Simulation summary

Crystal, Symmetry, System, Functional, Result
D022 Al3Hf, I4/mmm, "(101) facet, half a layer of Al termination above Al and Hf", r²SCAN, perpendicular relaxation of the outermost aluminum atoms away from the slab's central plane -0.19 angstrom
CrTi2Se6, C2/m, "(20-1) surface, ending in 3 Se over CrTi2", r²SCAN+rVV10, perpendicular relaxation of the outermost selenium atoms away from the slab's central plane 0.04 angstrom